Simulation summary

LDA (VWN) predicts that A15 V<sub>3</sub>Ir (uniaxial [001] strain of +3%) has a density of states within about 0.2 eV of the Fermi level of 0.715 states/eV per atom.
r2SCAN+rVV10 predicts that C<sub>10</sub>H<sub>16</sub>O<sub>2</sub> [P2<sub>1</sub>] has a formation energy of -0.23 eV/atom.